formula  space group  case  functional  frequency below which phonons contribute 50% of κ_L [cm-1]  frequency below which phonons contribute 90% of κ_L [cm-1]
marcasite-type nickel diselenide  -  600 K  DFT (r2SCAN)  82  140
ScSb3Te6  R-3m  300 K  r2SCAN+rVV10  24  69
yttrium oxytelluride (Y2O2Te)  Fddd  300 K  DFT (r2SCAN)  62  178
Ba6Te5S  C2/m  300 K  r2SCAN+rVV10  35  76
Ru5Si3  Pbam  300 K  DFT (r2SCAN)  67  176
tellurium(IV) oxide (TeO2)  C2/c  300 K  r2SCAN+rVV10  59  274
Y3BiO3  C2/m  300 K  DFT (r2SCAN)  45  196
ZnGa2Te2Se2  P1  600 K  r2SCAN+rVV10  35  68